Computed values

| Compound | Symmetry | System | Method | Remark | Result |
|---|---|---|---|---|---|
| BaPb2Te3 | P-3m1 | on the lattice of BaSn2Te3 | MS-B86bl | - | computed smallest valence-to-conduction band gap at the same k-point 1.334 eV |
| La2SnAs | Cmcm, No. 63 | - | r2SCAN+rVV10 | metallic, and in good metals electrons carry most of the heat | Pugh's ratio B/G 1.84; longitudinal wave speed c_L 4.19 km/s; transverse wave speed c_T 2.35 km/s; average sound velocity 2.62 km/s; Debye temperature (Θ_D) 249 K; κ_L,min 0.50 W m⁻¹ K⁻¹ |
| Bi2Sn2Se5 | P-3m1, No. 164 | CB electrons | r2SCAN + spin-orbit coupling | The undoped crystal's own electrons and holes change the coefficient by 10 μV/K or more up to 10¹⁹ per cm³ at 300 K, up to 10²⁰ at 600 K and up to 10²⁰ at 900 K, and the second set's often at heavier doping and lower temperature too. Those values, of which some even have their sign reversed, hang on the gap, and on giving electrons and holes the same relaxation time. r2SCAN usually makes a gap too narrow. HSE06 gives these bands a gap of 0.14 eV | peak τ-scaled power factor σS²/τ at 300 K 2.6 ×10¹⁰ W/(m K² s); peak τ-scaled power factor σS²/τ at 600 K 8.2 ×10¹⁰ W/(m K² s); peak τ-scaled power factor σS²/τ at 900 K 23 ×10¹⁰ W/(m K² s) |
| K2Tl2CdF6 | C2/m, No. 12 | - | r²SCAN | - | mean Bader charge on potassium atoms 0.88 e; mean Bader charge on thallium atoms 0.84 e; mean Bader charge on cadmium atoms 1.46 e; mean Bader charge on fluorine atoms -0.82 e |